SrMg₂H₆ (P4/mmm) was studied in PBE0, where its conventional cell volume (9 atoms) equals 114.0 Å³.

SrCaZnN₂ (I4mm) was studied in LDA, where its conventional cell volume (10 atoms) equals 165.3 Å³.

Nb2AsP (Imm2) was studied in r2SCAN, where its conventional cell volume equals 134.2 Å³ and its number of formula units Z equals 2.

Within PW91, Sn3Ge (P-4m2) is found to have a conventional cell volume of 133.7 Å³ and a number of atoms in the cell of 4.

NaLiTe (P4₂/mmc) was studied in PBEsol, where its conventional cell volume (Z = 2) equals 165.5 Å³.

Within PBE+D3(BJ), TiSn₃Se₈ (P3̄m1) is found to have a conventional cell volume (12 atoms) of 293.1 Å³.

Within r2SCAN, Sc2WN4 (Fddd) is found to have a conventional cell volume of 724.6 Å³ and a number of atoms in the cell of 56.

Within PBEsol, BaFeCoP₂ (I4̄m2) is found to have a conventional cell volume (Z = 2) of 170.8 Å³ and a volume per atom of 17.08 Å³.

Within PBEsol, Ba₂PdHg₃Ga₄ (P4̄m2) is found to have a conventional cell volume (Z = 1) of 235.0 Å³.

V2B3 (Cmcm) was studied in PBE, where its conventional cell volume equals 166.4 Å³ and its number of atoms in the cell equals 20.

ThMgIn₂ (P4/mmm) was studied in r2SCAN, where its conventional cell volume (Z = 1) equals 104.1 Å³.

Within PET-OMat-S (machine-learned potential), FeCoPd₆ (P4/mmm) is found to have a conventional cell volume (Z = 1) of 116.5 Å³.